Calculated properties

ferroelectric orthorhombic HfO₂(100) covered by cubic TaN(100) | r²SCAN+rVV10 with HSE06 band edges (remark: this method failed a lab check: a barrier's change between two metals on one substrate) | electron barrier 1.19 eV | hole barrier 4.85 eV
YAuGeS₃ in Pnma | DFT-r2SCAN | isochoric specific heat at 298 K 0.306 J/(g K)
SrMg₂N₂(0001)/ZnRh₂O₄(111) interface | r²SCAN+rVV10 with HSE06 band edges | valence offset (film less substrate) 1.61 eV | conduction offset (film less substrate) 1.62 eV
ScMn6Ge6 in P6/mmm | DFT-r2SCAN | states at the Fermi level 0.23 per eV per atom